Simulation summary

We ran DFT (r2SCAN) on a dilute solid solution of nickel in tetragonal Al<sub>8</sub>HoMn<sub>4</sub> (I4/mmm, no. 139) (remark: it replaces Mn; with a chemical potential of -0.6 eV for the replaced atom) and found that its E<sub>sol</sub> relative to the pure solute element is -1.23 eV. When β-O<sub>2</sub>Sb is calculated with PET-OMat-S (machine-learned potential), the κ<sub>l</sub>,avg (300 K) is 6.669 W/(m·K) and the average κ<sub>L</sub> at room temperature (isotopically pure) is 6.687 W/(m·K). When trigonal Mo<sub>2</sub>V (P-3m1, no. 164) is calculated with PET-OMat-S (machine-learned potential) (remark: without LO-TO splitting), the ω<sub>max</sub>(Γ) is 249 cm^-1. We ran r2SCAN+rVV10 on Hf3Bi2Te2 (C2/m) and found that its V<sub>zz</sub> at the Bi nucleus is 17.0 ×10²¹ V/m², its Bi quadrupolar asymmetry parameter η<sub>Q</sub> is 0.09, its modulus of the bismuth nuclear quadrupole coupling e²Qq/h is 174 MHz, its max. NQR freq. (Bi) is 29.0 MHz, its V<sub>zz</sub> at the Te nucleus is 4.77 ×10²¹ V/m² and its Te quadrupolar asymmetry parameter η<sub>Q</sub> is 0.03. We ran HSE06 + spin-orbit coupling on SrGeSe2 (Pmc21) and found that its undoped Seebeck coefficient at 600 K is -254 μV/K and its undoped Seebeck coefficient at 900 K is -214 μV/K. When Mn2ZrGe4O12 (P4/nbm) is calculated with hybrid DFT (HSE06), the calculated minimum direct band gap is 3.39 eV. We ran r2SCAN+rVV10 on monoclinic As<sub>4</sub>Si<sub>2</sub>Sr<sub>3</sub> (C2/c, no. 15) (evaluated at temperature T = 600 K) and found that its 100 × F<sub>cubic</sub>/F<sub>harmonic</sub> at classical thermal displacements is 27, its percentage contribution of four-phonon processes to the scattering of heat-carrying phonons is 13 and its off-diagonal contribution to lattice thermal conductivity in percent is 15. When monoclinic C<sub>10</sub>H<sub>18</sub>N<sub>8</sub>S<sub>2</sub> (C2/c, no. 15) is calculated with r2SCAN+rVV10, the electron occupation of the 2p subshell per carbon atom is 2.9, the occupied C 2p band center relative to the valence band maximum is -4.78 eV, the electron occupation of the 1s subshell per hydrogen atom is 0.7, the occupied H 1s band center relative to the valence band maximum is -4.91 eV, the electron occupation of the 2p subshell per nitrogen atom is 3.1 and the occupied N 2p band center relative to the valence band maximum is -4.34 eV.